{"formula": "titanium dioxide (110) [P4_2/mnm] grown on cadmium silicon arsenide (101) [I-42d]", "xc": "r2SCAN+rVV10 with HSE06 band edges", "valence offset (film less substrate) [eV]": -2.69, "conduction offset (film less substrate) [eV]": -0.77}
{"formula": "BaAgP(10-12) [P6_3/mmc] grown on NbRuSb(110) [F-43m]", "xc": "r2SCAN+rVV10 with HSE06 band edges", "valence offset (film less substrate) [eV]": 0.29, "conduction offset (film less substrate) [eV]": 0.03}
{"formula": "KNdS2(0001) [R-3m] grown on gallium arsenide (111)A [F-43m], lattice match 3", "xc": "r2SCAN+rVV10 with HSE06 band edges", "remark": "4f levels left out", "valence offset (film less substrate) [eV]": 0.731, "conduction offset (film less substrate) [eV]": 2.50}
{"formula": "silver copper sulfide (110) [Cmcm] grown on sodium yttrium sulfide (10-14) [R-3m], lattice match 3", "xc": "r2SCAN+rVV10 with HSE06 band edges", "valence offset (film less substrate) [eV]": 1.69, "conduction offset (film less substrate) [eV]": -0.358}
{"formula": "aluminum phosphide (110) [F-43m] grown on ZrGeTe4(010) [Cmc2_1]", "xc": "r2SCAN+rVV10 with HSE06 band edges", "valence offset (film less substrate) [eV]": -1.30, "conduction offset (film less substrate) [eV]": 0.326}
{"formula": "Pnnm OsP2(010) on P42/mnm TiO2(110)", "xc": "r2SCAN+rVV10 with HSE06 band edges", "valence offset (film less substrate) [eV]": 1.85, "conduction offset (film less substrate) [eV]": -0.144}
{"formula": "F-43m InAs(110) on P-4m2 CdZnTe2(112) [zincblende (110)]", "xc": "r2SCAN+rVV10", "remark": "not checked against measurements", "valence offset (film less substrate) [eV]": -0.03, "conduction offset (film less substrate) [eV]": -1.12}
{"formula": "Ge2ON2(100) [Cmc2_1] grown on lutetium niobate (110) [C2/c]", "xc": "r2SCAN+rVV10 with HSE06 band edges", "valence offset (film less substrate) [eV]": -0.0762, "conduction offset (film less substrate) [eV]": -0.821}